When the tetragonal Zr2NbSi2 (001) surface [P4/mbm] (slab: large) is calculated with the study of adsorption in BEEF-vdW (on RPBE's structures), the standard deviation of the hydrogen adsorption energy over the BEEF-vdW ensemble is 0.10 eV.